Calculated properties

According to SevenNet-0 (machine-learned potential), ScAlMgO4 [R3m] has a volume of the conventional unit cell (hexagonal axes) of 232.6 Å³ and a number of formula units Z of 3.
At the r2SCAN level, strontium yttrium telluride (SrY2Te3) [P6_3/mmc, hexagonal] shows a volume of the conventional unit cell of 381.4 Å³, a number of formula units Z of 2 and a volume per atom of 31.78 Å³.
According to r2SCAN, Mo2Ru3Ni [Cm] has a volume of the conventional unit cell of 165.3 Å³ and a number of atoms in the cell of 12.
According to r2SCAN, nickel gallium sulfide (Ni2GaS3) [Cc, monoclinic] has a volume of the conventional unit cell (Z = 4) of 424.8 Å³.